Q: What does r2SCAN meta-GGA give for NaBC2 (C2)?
A: The bulk modulus is 142 GPa.

Task: estimate the optB86b-vdW result for trigonal HfZrBI2 (P3m1).
Answer: volume 23.5 Å³/atom

Task: estimate the r2SCAN+rVV10 result for monoclinic Na2Sb2(C2O4)F6 (C2/c).
Answer: density 3.81 g/cm³, energy above competing phases 25 meV/atom and cohesive energy 4.63 eV/atom

Q: What does HSE06 hybrid DFT give for triclinic RbCrTi3O8 (P1)?
A: The theoretical least direct gap is 3.72 eV.

Q: What does DFT (PBE) give for D019 yttrium trialuminide?
A: The shear modulus is 41 GPa and the Young's modulus is 102 GPa.

Task: estimate the r2SCAN meta-GGA result for rhombohedral BaSrPt (R3m).
Answer: theoretical band gap 0.00 eV

Task: estimate the r2SCAN meta-GGA result for SrCaMgIrO6 (P1).
Answer: density 6.14 g/cm³, energy above competing phases 17 meV/atom and cohesive energy 5.28 eV/atom

Q: What does r2SCAN meta-GGA give for rhombohedral YTaNb3N5 (R-3m)?
A: The bulk modulus is 300 GPa.

Task: estimate the derived from perturbation theory for the dielectric response (r2SCAN) result for RbTlSb2Te4 (R-3m).
Answer: largest principal refractive index 4.61 and mean Born charge of Sb 6.15 e

Q: What does SevenNet-0 (machine-learned potential) give for rhombohedral antimony ((0001)-plane biaxial strain: +2%)?
A: The lowest optical phonon at the zone centre (negative if imaginary) is 88.10 cm⁻¹.

Q: What does r2SCAN meta-GGA give for hexagonal LaPdHg (P-62m)?
A: The density is 10.38 g/cm³, the energy above competing phases is -20 meV/atom, the cohesive energy is 3.62 eV/atom and the states at Fermi level is 0.70 per eV per atom.

Q: What does DFT (PBE) give for hexagonal Y4Sc3As3 (P63mc)?
A: The largest atomic moment is 0.09 μB, the magnetisation is 0.04 T, the size of the spin polarisation at Fermi level is 22 % and the lead of parallel spins over the best other order is 2 meV per magnetic atom.

Q: What does HSE06 hybrid DFT give for antifluorite lithium sulfide (applied [110]–[001] shear of +1.5%)?
A: The theoretical smallest direct gap is 5.431 eV.

Task: estimate the LAK result for tetragonal ScAlN2 (P4/nmm) (remark: doubtful: it includes the strain energy of another functional's geometry).
Answer: energy of formation -1.61 eV/atom

Q: What does r2SCAN+rVV10 give for rock-salt LaSb (Fm-3m)?
A: The net moment is 0.00 μB/atom.

In the lab, SnO2 (P42/mnm) at ambient pressure shows an electron mass of 0.3 m_e (density-of-states).
Task: estimate the DFT-LDA result for cassiterite (tin dioxide) (P = 3 GPa).
Answer: mean electron mass 0.20 m_e

Q: What does WC give for trigonal HfMoCN (P3m1)?
A: The theoretical band gap is 0.00 eV.

Q: What does PET-OMat-S+D3(BJ) (machine-learned potential) give for indium phosphide (under uniaxial strain of -2% in the [111] direction)?
A: The energy relative to the unstrained cell is 3.352 meV/atom and the uniaxial stress, positive in tension is -2.049 GPa.

Measurements on BiTaO4 (phase not stated) find a band gap of 2.7 eV.
Q: What does r2SCAN+rVV10 give for BiTaO4 (C2/c)?
A: The theoretical band gap is 3.44 eV.

Task: estimate the GLLB-SC result for trigonal MgCd2SeTe2 (P3m1) (under uniaxial strain of -1.6% in the [1-100] direction).
Answer: theoretical band gap 1.87 eV

Q: What does DFT-LDA give for rhombohedral Ge2STe (R3m)?
A: The hole mass (harmonic mean over directions) is 0.106 m_e.

Task: estimate the r2SCAN+U fit to orders result for orthorhombic PrMoO3 (Pnma) (transition: Néel).
Answer: mean-field Néel temperature by the fit to orders 318 K, Curie-Weiss temperature by the fit to orders -332 K, magnon bandwidth by the fit to orders 55 meV and magnon speed by the fit to orders 21.0 km/s

Task: estimate the r2SCAN meta-GGA result for tetragonal GaAlSb2 (P-4m2) ((001)-plane biaxial strain: +1.5%).
Answer: theoretical band gap 0.64 eV

Q: What does HSE06 defect energies in mass action give for WSe2 containing 10^19.9 Ta atoms/cm³, grown at 500 °C and anion richness 0.6 (0 = anion-poor, 1 = anion-rich)?
A: The log10 of the holes per cm³ is 19.02.

Task: estimate the DFT-LDA result for cubic RbAg3Cl4 (Pm-3m).
Answer: mean electron mass 0.26 m_e

Task: estimate the r2SCAN meta-GGA result for tetragonal La5S4Cl (I4/m).
Answer: density 5.60 g/cm³, energy above competing phases 3 meV/atom, cohesive energy 5.59 eV/atom and states at Fermi level 0.58 per eV per atom

Q: What does r2SCAN+rVV10 give for monoclinic cobalt ditelluride (C2/m)?
A: The largest atomic moment is 0.64 μB, the magnetisation is 0.00 T, the size of the spin polarisation at Fermi level is 0.0 % and the lead of parallel spins over the best other order is -7 meV per magnetic atom.

Task: estimate the DFT (PBEsol) result for a neutral Li-on-P antisite in Li2Fe2PAs (P4mm) (24-atom cell).
Answer: mean outward shift of the defect site's first shell of neighbours -0.099 Å and largest shift of a host atom 0.395 Å

Task: estimate the MACE-MPA-0 (machine-learned potential) result for tetragonal TiTaSi2 (P4/mmm).
Answer: lowest optical phonon at the zone centre (negative if imaginary) 46.36 cm⁻¹

Q: What does DFT (PBE) give for monoclinic AuCr2RuO4 (C2/m) (remark: not the ground state)?
A: The volume is 11.7 Å³/atom.

Q: What does r2SCAN meta-GGA give for hexagonal Fe3Sc3Ga2Se12 (P63)?
A: The volume is 24.9 Å³/atom.

Experiment gives unstrained CaS (NaCl type, Fm-3m) a smallest direct gap of 5.34 eV (single crystal, 2 K, direct gap at X point).
Task: estimate the GW (G₀W₀@PBE) result for rock-salt CaS (Fm-3m) (+2.4% uniaxial strain along [001]).
Answer: theoretical smallest direct gap 4.964 eV